DFT results

Task: estimate the r2SCAN+rVV10 result for MgGeP2 (110) with an AgGaS2 (110) overlayer.
Answer: work of separation 1.56 J/m^2, shortest cross-interface distance d_min 2.31 angstrom and interfacial dipole step Δ_dip 0.34 eV

Task: estimate the GGA-PBEsol result for aluminum niobium vanadium oxide (Al2NbVO8) in No. 216 (1 + 1 superlattice) (remark: doubtful).
Answer: m_e* 6.63 m_0

Task: estimate the r²SCAN result for Y2MoCrC3 in Cm.
Answer: ħω_p 2.37 eV, RMS Fermi velocity 2.74 ×10⁵ m/s, resistivity–mean free path product (ρλ) 26.0 ×10⁻¹⁶ Ω m², min. plasma freq. 1.44 eV, max. plasma freq. 3.06 eV and resistivity–mean free path product along the best axis 16.8 ×10⁻¹⁶ Ω m²

Task: estimate the r²SCAN result for a neutral Ge vacancy in LaCrGe3 in P63/mmc (Ge-rich).
Answer: energy of formation with atoms fixed at their unrelaxed positions 0.87 eV and change in total magnetization 1.5 μ_B